compound, symmetry, theory, result
monoclinic Nb2TiRa3O9, C2/m, r²SCAN+U, density of states at the Fermi level with spin-orbit coupling 0.23 per eV per atom
orthorhombic Zn11Au4Ag9, Cmmm, r²SCAN, density of states at the Fermi level with spin-orbit coupling 0.23 per eV per atom
orthorhombic Ni6WSb, Pmm2, r²SCAN, density of states at the Fermi level with spin-orbit coupling 0.63 per eV per atom
PuTe3, Cmcm, r²SCAN+rVV10, density of states at the Fermi level with spin-orbit coupling 0.65 per eV per atom
orthorhombic Ba11Sb10, Immm, r²SCAN+rVV10, density of states at the Fermi level with spin-orbit coupling 0.03 per eV per atom
orthorhombic Al2AuSr, Cmcm, r²SCAN, density of states at the Fermi level with spin-orbit coupling 0.37 per eV per atom
monoclinic MnGd3I3, P2_1/m, r²SCAN+rVV10, density of states at the Fermi level with spin-orbit coupling 0.29 per eV per atom
La3Au2, P4/mbm, r²SCAN, density of states at the Fermi level with spin-orbit coupling 1.05 per eV per atom
PdPt, I41/amd, r²SCAN, density of states at the Fermi level with spin-orbit coupling 1.48 per eV per atom
SrMg3Sn2, C2/m, r²SCAN, density of states at the Fermi level with spin-orbit coupling 0.33 per eV per atom
tetragonal HfMgLa2, P4/mmm, r²SCAN, density of states at the Fermi level with spin-orbit coupling 0.97 per eV per atom; SOC-corrected cohesive energy 3.76 eV/atom
tetragonal GaPt4Ge, P4/mmm, r²SCAN, density of states at the Fermi level with spin-orbit coupling 0.15 per eV per atom